DFT results

monoclinic In2CdHgSb2Te2 in C2 (temperature: 300) was studied in Boltzmann equation in PET-MAD, on a structure that the potential relaxed and DFT didn't, where its off-diagonal fraction κOD/κL at 300 K (phonon Boltzmann transport, MLFF) equals 6.14 %, its relative weight of the four-phonon channel in the scattering of phonons that carry heat, from MLIP-based Boltzmann transport at 300 K equals 23.5 %, its phonon MFP at 50% of cumulative κL at 300 K from the Boltzmann transport equation with an MLIP equals 50.8 nm, its a-axis lattice thermal conductivity at 300 K (BTE, machine-learned potential) equals 1.32 W m⁻¹ K⁻¹, its MLIP-BTE κl ∥ b at 300 K equals 1.09 W m⁻¹ K⁻¹ and its c-axis κ_lat at 300 K from Boltzmann transport with a machine-learned force field equals 1.29 W m⁻¹ K⁻¹.

Within Boltzmann equation in PET-MAD, on a structure that the potential relaxed and DFT didn't, tetragonal copper zinc germanium selenide (Cu2ZnGeSe4) in I-4 (temperature: 300) is found to have an off-diagonal fraction κOD/κL at 300 K (phonon Boltzmann transport, MLFF) of 2.30 %, a relative weight of the four-phonon channel in the scattering of phonons that carry heat, from MLIP-based Boltzmann transport at 300 K of 14.7 %, a phonon MFP at 50% of cumulative κL at 300 K from the Boltzmann transport equation with an MLIP of 150.2 nm, an a-axis lattice thermal conductivity at 300 K (BTE, machine-learned potential) of 5.22 W m⁻¹ K⁻¹, a MLIP-BTE κl ∥ b at 300 K of 5.22 W m⁻¹ K⁻¹ and a c-axis κ_lat at 300 K from Boltzmann transport with a machine-learned force field of 5.68 W m⁻¹ K⁻¹. As measured, Cu2ZnGeSe4 (phase not stated) has a thermal conductivity of 3.21 W/(m K) (300 K).